First-principles data

| Crystal | Symmetry | Case | Method | Result |
|---|---|---|---|---|
| CaF2 | Fm-3m | O on F's site next to interstitial H | HSE06 | E_b (positive if bound) for neutral defects 5.11 eV |
| Sr2MgGa4Al3 | P-4m2 | - | r²SCAN | nearest-neighbour Ga–Al distance 2.55 Å; nearest-neighbour Mg–Ga distance 2.71 Å; nearest-neighbour Sr–Al distance 3.37 Å |
| Pd7Cu | Fm-3m | - | r²SCAN | Im ε_inter at ħω = 0.5 eV 70; Im ε_inter at ħω = 0.75 eV 49; Im ε_inter at ħω = 1 eV 36; Im ε_inter at ħω = 1.25 eV 31; Im ε_inter at ħω = 1.5 eV 26; Im ε_inter at ħω = 2 eV 17 |
| Pt(111) on Pd7Se2(100), fit 2 | - | - | r2SCAN+rVV10 | work of separation 2.57 J/m2; shortest interatomic distance across the interface 2.64 Å; work function difference (Pt minus Pd7Se2) 0.632 eV |
| ordered Cd0.875Hg0.125S | P3m1 | neutral S vacancy (VS) (site 8 of 8), relative to the pure elements, supercell of 48 atoms | r2SCAN+rVV10 | defect formation enthalpy ΔH_f 2.3 eV |
| KYSiS4 | P21 | Bi-on-Si substitution (BiSi), on 1 of 4 sublattice sites | LDA | total spin moment per cell 0.996 Bohr magnetons; max. atomic spin moment m_s 0.199 Bohr magnetons |
| CuAl2CrTi2S8 | Cm | - | r²SCAN | N_3d(E_F) of Cu in states/(eV·Cu atom) 0.013; N_3p(E_F) of Al in states/(eV·Al atom) 0.006; N_3d(E_F) of Cr in states/(eV·Cr atom) 0.098; N_3d(E_F) of Ti in states/(eV·Ti atom) 0.28; N_3p(E_F) of S in states/(eV·S atom) 0.010 |
| AgInTe2O8 | C2/m | - | PBEsol | wavenumber of the lowest-lying optical phonon at the Brillouin zone centre (negative if imaginary) 55.75 cm⁻¹ |
| Ga33O47 | Pm | - | r²SCAN | enthalpy of formation -2.0 eV per atom |
| CsCu2IBrCl | P21/m | - | HSE06 | calculated electronic band gap 3.4 eV |
| Ba2Ti7O16 | R-3 | holes | HSE06 with spin–orbit coupling | peak thermoelectric power factor per relaxation time at 300 K 26 ×10¹⁰ W/(m K² s); peak thermoelectric power factor per relaxation time at 600 K 31 ×10¹⁰ W/(m K² s); peak thermoelectric power factor per relaxation time at 900 K 32 ×10¹⁰ W/(m K² s) |
| Ca2CrTa2O8 | P-1 | - | r2SCAN+U shifted to the HSE06 gap | long-wavelength refractive index 2.00; optical dielectric constant 4.01; index of refraction at 589 nm 2.05; birefringence in the long-wavelength limit 0.088; birefringence value (Δn) at λ = 589 nm 0.094; Abbe number (ν_d) 30 |